Simulation summary

With DFT (PBEsol), we obtain for LiSiNO in No. 59 a conventional cell volume of 60.40 Å³, a number of formula units Z of 2 and a volume per atom of 7.550 Å³.
Calculations on Cd$_4$Hg$_2$SeTe$_5$ in No. 156 with DFT (r2SCAN) yield a conventional cell volume (12 atoms) of 410.9 Å³ and a volume per atom of 34.24 Å³.